Calculated properties

1. monoclinic Na5SrGeSb5(PO4)12 (space group #10): r2SCAN net magnetic moment μ 0.00 μB/atom
2. rhombohedral CrRh4Ge2 (space group #166): r2SCAN largest magnetic moment from the spin density integrated over an atomic sphere 2.69 μB
3. tetragonal FeCu4Ni4 (space group #139): r2SCAN theoretical band gap Eg 0.00 eV
4. orthorhombic Sr2CaAlO4F (space group #69): r2SCAN shear modulus 67.6 GPa, Young's modulus E 167 GPa, transverse contraction ratio 0.24, density 4.48 g/cm^3, B 105 GPa, universal elastic anisotropy index 0.12
5. cubic ZrAgAu4 (space group #216), using the ZrAgCu4 cell parameters: LDA DOS near EF (about ±0.2 eV) 0.362 states/eV per atom
6. monoclinic CaY2Te4 (space group #10): HSE06 theoretical band gap Eg 1.28 eV
7. MgV2O2F6 (space group P1): r2SCAN+U n(V 3d) per atom summed over filled states 2.9, barycentre of the filled part of the V 3d band referenced to the valence band edge Ev -3.59 eV, n(O 2p) per atom summed over filled states 4.6, barycentre of the filled part of the O 2p band referenced to the valence band edge Ev -3.82 eV, n(F 2p) per atom summed over filled states 5.7, barycentre of the filled part of the F 2p band referenced to the valence band edge Ev -4.35 eV
8. orthorhombic ordered Ta0.5Nb0.5N (space group #25): r2SCAN net magnetic moment μ 0.00 μB/atom